MnFe2(PO4)3 (space group C2/c) was studied in r2SCAN+U, where its elastic tensor component C44 equals 58.5 GPa, its elastic tensor component C55 equals 39.0 GPa, its elastic tensor component C66 equals 47.0 GPa, its elastic tensor component C15 equals -11.8 GPa, its elastic tensor component C25 equals 12.3 GPa and its elastic tensor component C35 equals 19.3 GPa.